Sc₇B₁₀S₂ [#187] was studied in r2SCAN meta-GGA, where its cell volume V equals 218.7 Å³ and its number of formula units Z equals 1.

ZnMg3 [P-6m2] was studied in DFT-LDA, where its unit cell volume equals 77.65 Å³, its number of atoms in the cell equals 4 and its volume per atom equals 19.41 Å³.

CoNi7 [Fm-3m] was studied in HISS, where its unit-cell volume equals 361.2 Å³, its number of formula units Z equals 4 and its volume per atom equals 11.29 Å³.

Within r2SCAN+rVV10, Sc3Zn2Al [Cmmm] is found to have a cell volume V (12 atoms) of 223.0 Å³.

ZrHf₂Se₄Te₂ [#156] was studied in HSE06+D3(BJ), where its volume of the unit cell equals 226.3 Å³, its number of atoms in the cell equals 9 and its volume per atom equals 25.14 Å³.

Zr₃NbCu₂ [#123] was studied in GGA-PBEsol, where its cell volume V (Z = 1) equals 106.8 Å³ and its volume per atom equals 17.79 Å³.

Within r2SCAN meta-GGA, SBN50 (BaSrNb₄O₁₂) [#123] is found to have a unit cell volume of 251.3 Å³ and a number of atoms in the cell of 18.

Y6SbTe3S2 [C2/m] was studied in GGA-PBEsol, where its cell volume V (Z = 2) equals 612.4 Å³.